First-principles data

1. Cs2PtI2Cl4 (space group I4/mmm): r²SCAN+rVV10 magnitude of the I quadrupole coupling constant 1931 MHz, highest-frequency I NQR line 579 MHz, chlorine electric field gradient (Vzz) 21.8 ×10²¹ V/m², electric field gradient asymmetry η at the chlorine nucleus 0.00, magnitude of the Cl quadrupole coupling constant 43.0 MHz, highest-frequency Cl NQR line 21.5 MHz
2. AgTeO3 (space group P21/m): r²SCAN + spin-orbit coupling S (undoped, 900 K) -739 uV/K
3. Zn5S3Se2 (space group R3m), -2.25% uniaxial strain along [0001], other dimensions held: mBJ harmonic average of the effective mass of holes over crystal directions 0.568 mₑ
4. W2GaC (space group R3m): r2SCAN volume per atom 13.1 Å³/atom